Calculated properties

We ran DFT (LDA) on NbMo3 in Cmmm and found that its theoretical band gap Eg is 0.00 eV.

When Sr4Hg5O8I2 in C2/m is calculated with DFT-r2SCAN, the theoretical band gap Eg is 1.67 eV.

When YZnAl in Cmcm is calculated with DFT-r2SCAN, the theoretical band gap Eg is 0.00 eV.

When 2H-LiNbS2 (-1.5% axial strain in the [0001] direction) is calculated with DFT-HSE06, the theoretical band gap Eg is 1.14 eV.

When Be3NbN3 in P63/mmc is calculated with DFT-HSE06, the theoretical band gap Eg is 2.08 eV.

When rock-salt MgS (+2% axial strain in the [001] direction) is calculated with DFT-PBEsol, the theoretical band gap Eg is 2.61 eV.

We ran DFT-HSE06 on NaMnMoN3 in Cc and found that its theoretical band gap Eg is 1.99 eV.

When rock-salt SrS in Fm-3m (at 6 GPa) is calculated with DFT-HSE06, the theoretical band gap Eg is 3.18 eV. As measured, SrS (Fm-3m) at ambient pressure has a band gap of 4.1 eV (298 K).